Hg2SIBr (space group C2/m); r2SCAN+rVV10; energy above hull: 55 meV/atom; cohesive energy: 1.83 eV/atom; density: 6.84 g/cm³; formation energy with spin-orbit coupling: -0.336 eV/atom
La7Co2Ga2 (space group Cmmm); r2SCAN; width of hyperbolic range: 0.00 eV; mean interband ε2 from 800 to 2500 nm: 34